{"formula": "LuTiSi", "sg": "P4/nmm", "xc": "r2SCAN meta-GGA", "ρλ figure of merit along the worst transport axis [×10⁻¹⁶ Ω m²]": 55.3, "spin polarisation of the current [%]": -2}
{"formula": "Pt4Rh4W", "sg": "I4/mmm, no. 139", "xc": "r2SCAN meta-GGA", "ρλ figure of merit along the worst transport axis [×10⁻¹⁶ Ω m²]": 7.89}
{"formula": "PdRuV", "sg": "Cmc2_1, no. 36", "xc": "r2SCAN meta-GGA", "ρλ figure of merit along the worst transport axis [×10⁻¹⁶ Ω m²]": 17.8}
{"formula": "CuIr3Rh4", "sg": "C2/m, no. 12", "xc": "r2SCAN meta-GGA", "ρλ figure of merit along the worst transport axis [×10⁻¹⁶ Ω m²]": 11.1}
{"formula": "NiTe2Y6", "sg": "P-62m, no. 189", "xc": "r²SCAN+rVV10", "ρλ figure of merit along the worst transport axis [×10⁻¹⁶ Ω m²]": 113}
{"formula": "B4Co2V", "sg": "Immm, no. 71", "xc": "r2SCAN meta-GGA", "ρλ figure of merit along the worst transport axis [×10⁻¹⁶ Ω m²]": 18.3}
{"formula": "Zr2Pd3Au2", "sg": "C2/m", "xc": "r2SCAN meta-GGA", "ρλ figure of merit along the worst transport axis [×10⁻¹⁶ Ω m²]": 29.6}
{"formula": "Hf3SnCN", "sg": "P-3m1", "xc": "r2SCAN meta-GGA", "ρλ figure of merit along the worst transport axis [×10⁻¹⁶ Ω m²]": 67.4}
{"formula": "Ge2Mg2Ni3", "sg": "R3m, no. 160", "xc": "r2SCAN meta-GGA", "ρλ figure of merit along the worst transport axis [×10⁻¹⁶ Ω m²]": 13.8}
{"formula": "PS4Sc6", "sg": "Cmcm, no. 63", "xc": "r2SCAN meta-GGA", "ρλ figure of merit along the worst transport axis [×10⁻¹⁶ Ω m²]": 29.4}
{"formula": "Mn5Si", "sg": "Amm2, no. 38", "xc": "r2SCAN meta-GGA", "ρλ figure of merit along the worst transport axis [×10⁻¹⁶ Ω m²]": 23.5, "spin polarisation of the current [%]": -5}
{"formula": "LaPt7Sb2P2", "sg": "I4/mmm", "xc": "r2SCAN meta-GGA", "ρλ figure of merit along the worst transport axis [×10⁻¹⁶ Ω m²]": 27.9}
{"formula": "Ag2Ga5Zn2", "sg": "P-1, no. 2", "xc": "r2SCAN meta-GGA", "ρλ figure of merit along the worst transport axis [×10⁻¹⁶ Ω m²]": 19.0}
{"formula": "ZrTi2Ni3PdAs4", "sg": "Pm", "xc": "r2SCAN meta-GGA", "ρλ figure of merit along the worst transport axis [×10⁻¹⁶ Ω m²]": 191}
{"formula": "Bi", "sg": "Cmmm", "xc": "r²SCAN+rVV10", "ρλ figure of merit along the worst transport axis [×10⁻¹⁶ Ω m²]": 19.1}
{"formula": "Zr6Ga2Al", "sg": "P-62m", "xc": "r2SCAN meta-GGA", "ρλ figure of merit along the worst transport axis [×10⁻¹⁶ Ω m²]": 46.7}